Simulation summary

cubic SnSbF6 (#225), 121Sb Mössbauer spectroscopy by DFT (r2SCAN) => δ(Sb) relative to InSb -11.27 mm/s, nuclear quadrupole coupling constant of antimony 0.00 mm/s